First-principles data

## Hf3Os2Au2 (P4/mmm)
r2SCAN meta-GGA results
unit cell volume: 245.6 Å³
number of atoms in the cell: 14

## Sr₄MgZnAs₄ (Cm, monoclinic)
r2SCAN meta-GGA results
unit cell volume: 561.2 Å³
number of atoms in the cell: 20

## Pb2PtF8 (C2/m)
r2SCAN meta-GGA results
unit cell volume (22 atoms): 357.1 Å³

## Bi2Hg3S2Cl8 (C2/m)
PBE0 results
unit cell volume: 837.6 Å³
number of atoms in the cell: 30
volume per atom: 27.92 Å³

## CrCoNiCuH₄ (I4̄m2, tetragonal)
r2SCAN meta-GGA results
unit cell volume: 109.6 Å³
number of atoms in the cell: 16
volume per atom: 6.850 Å³

## ScCuTe₂ (P4̄2₁m, tetragonal)
optB88-vdW results
unit cell volume (8 atoms): 201.6 Å³

## Cs₂PdH₄ (I4/mmm, tetragonal)
HSE06 hybrid DFT results
unit cell volume: 354.0 Å³
number of formula units Z: 2

## HfZrNi₂Ge₂ (Pmn2₁, orthorhombic)
DFT (PBEsol) results
unit cell volume (12 atoms): 180.7 Å³